Q: What does r2SCAN shifted to the HSE06 gap give for Cu₂Cd₃P₁₀ [R3m, rhombohedral]?
A: The calculated optical absorption onset relative to Eg is 0.19 eV, the E_onset (direct absorption, α = 10/μm) is 2.09 eV, the α at 589 nm (direct transitions only) is 11 per μm and the maximum theoretical PV efficiency for a 0.5-micrometer-thick absorber (direct absorption only) is 24.7 %.

Task: estimate the r2SCAN+U+rVV10 result for MoO(HSO₄)(SO₄) [P2₁/c, monoclinic].
Answer: K0 43 GPa

Task: estimate the r2SCAN+rVV10 result for FrTiSe₂ [C2/c, monoclinic].
Answer: c-axis hole mass mh,c 2.4 m_e

Task: estimate the r2SCAN+rVV10 result for FeTaTe₃ [P2₁/m, monoclinic] (at 300 K).
Answer: frequency at 50% cumulative lattice thermal conductivity 35 cm⁻¹ and frequency at 90% cumulative lattice thermal conductivity 74 cm⁻¹

Q: What does r²SCAN give for RbAg₃Te₂ [P-3m1, trigonal] (-0.8% biaxial strain in the (0001) plane)?
A: The εs is 7.0.

Task: estimate the r²SCAN result for the complex formed by Ga replacing Zn and Na replacing Zn in zincite (zinc(II) oxide).
Answer: minimum computed energy of the pair at 4.56 Å relative to the pair at its shortest separation (total charge 0) 0.19 eV

Task: estimate the BLYP result for Tl2CeP2S7 [P21/c] (remark: it relaxed far from the starting structure).
Answer: calculated Eg 0.34 eV

Task: estimate the r2SCAN with HSE06 band edges result for K replacing Ba in Ba₂Nb₂O₇ [Cmc2₁, orthorhombic] (site 4a at 0 0.05 0, in the growth that favours it most).
Answer: midgap formation energy 0.27 eV

Task: estimate the r²SCAN result for ScAuSb₂ [P4/nmm, tetragonal].
Answer: first-neighbor distance r(Au–Sb) 2.87 angstrom, shortest Sb–Sb distance 3.00 angstrom and first-neighbor distance r(Sc–Sb) 3.08 angstrom

Q: What does r2SCAN+rVV10 give for Cs₆OsP₄ [P6₃mc, hexagonal]?
A: The mean net atomic charge of Cs from Bader analysis is 0.67 e, the mean net atomic charge of Os from Bader analysis is 0.01 e and the mean net atomic charge of P from Bader analysis is -1.00 e.

Q: What does r²SCAN give for Ba₂MgPt₄Sn₃ [P-4m2, tetragonal]?
A: The abs. cross section per particle volume (small sphere in water, 400–700 nm) is 27 μm²/μm³ and the abs. cross section per particle volume (small sphere in water, 700–1350 nm) is 7.2 μm²/μm³.

Q: What does HSE06 with spin–orbit coupling give for the junction between AlₓGa₁₋ₓN (x = 0.25) and AlₓGa₁₋ₓN (x = 0.5) grown on AlN(0001)?
A: The conduction-band offset (Al₀.₅Ga₀.₅N minus Al₀.₂₅Ga₀.₇₅N) is 0.316 eV, the calculated bandgap of Al₀.₂₅Ga₀.₇₅N is 3.856 eV and the calculated bandgap of Al₀.₅Ga₀.₅N is 4.367 eV.

Task: estimate the r2SCAN with spin–orbit coupling result for Ca₃BrCl₅ [Cmmm, orthorhombic].
Answer: VB spin splitting 0.00 meV, spin-splitting parameter α of the valence band 0.00 eV Å, SOC-induced conduction-band spin splitting 0.00 meV and conduction band spin splitting parameter αc 0.00 eV Å

Task: estimate the r²SCAN result for Sc₂OsTl [P4/mmm, tetragonal].
Answer: Im ε_inter at ħω = 3 eV 18 and Im ε_inter at ħω = 5 eV 10

Q: What does r2SCAN with HSE06 band edges give for Se on P's site in ZnAlPSe [R3m] (in the growth that favours it most)?
A: The midgap formation energy is 0.11 eV.

Q: What does r²SCAN give for Pt₂NiGe [I4/mcm, tetragonal]?
A: The density of states at the Fermi energy is 0.20 per eV per atom.

Task: estimate the r²SCAN result for a (001) film of FeCo6Ni2 (about 10 Å thick (on the ordered crystal's own axes), with Pt for the outermost Co).
Answer: WF 5.08 eV

Task: estimate the r2SCAN+rVV10 result for SiS [Pmna].
Answer: net spin moment 0.00 μ_B/atom

Task: estimate the r2SCAN+rVV10 result for ZnGe2Cl6 [C2/c].
Answer: convex hull distance ΔE_hull 36 meV/atom, E_coh 3.04 eV/atom and crystallographic density Dx 2.99 g/cm³

Task: estimate the r2SCAN shifted to the HSE06 gap result for YAuSe₂ [Pc, monoclinic].
Answer: calculated optical absorption onset relative to Eg 0.52 eV, E_onset (direct absorption, α = 10/μm) 1.68 eV, α at 589 nm (direct transitions only) 29 per μm and maximum theoretical PV efficiency for a 0.5-micrometer-thick absorber (direct absorption only) 18.6 %

Q: What does r2SCAN+rVV10 give for Bi(0001) deposited on scheelite-structured SrMoO₄(001)?
A: The interface distance d_int is 2.79 angstrom.

Q: What does r2SCAN+rVV10 shifted to the HSE06 gap give for C₆H₈Cl₂N₄ [C2/c, monoclinic]?
A: The refractive index at 589 nm approximately along c* is 1.55, the 589 nm refractive index along an indicatrix axis inclined at 4° to a is 1.82 and the b-axis refractive index at 589 nm is 1.93.

Q: What does HSE06 give for Mn2OCl2 [Fddd]?
A: The calculated Eg is 3.63 eV.

Task: estimate the r²SCAN result for MnCuAu4 [C2/m].
Answer: second-order elastic constant C11 166 GPa, second-order elastic constant C12 138 GPa, second-order elastic constant C13 120 GPa, second-order elastic constant C22 149 GPa, second-order elastic constant C23 137 GPa and second-order elastic constant C33 164 GPa